Calculated properties

crystal	space group	functional	result
trigonal Pb5SnTe6	P-31m, No. 162	DFT-r2SCAN	unit cell volume 420.5 Å³; number of formula units Z 1
rhombohedral Mo4S3	R-3m, No. 166	r2SCAN+rVV10	unit cell volume (hexagonal axes, Z = 3) 333.0 Å³; volume per atom 15.86 Å³